Simulation summary

Task: estimate the HSE06+D3 result for TeSe2 in No. 164.
Answer: calculated smallest valence-to-conduction band separation at the same k-point 0.06 eV, mass per unit volume 6.25 g/cm3 and signed distance to the hull of all other phases (positive above) 42 meV atom⁻¹

Task: estimate the PET-OMat-S+D3(BJ) (machine-learned potential) result for a sheet of TiSn3S3Se5 in Pm (1 layer).
Answer: cleaving energy 0.36 J/m2

Task: estimate the r2SCAN + spin-orbit coupling result for holes in SrTi(BO3)2 in R-3.
Answer: maximum PF/τ at 300 K 23 ×10¹⁰ W/(m K² s), maximum PF/τ at 600 K 31 ×10¹⁰ W/(m K² s) and maximum PF/τ at 900 K 29 ×10¹⁰ W/(m K² s)

Q: What does DFT (r2SCAN) give for SrRu2O4 in No. 62?
A: The calculated energy gap is 0.21 eV.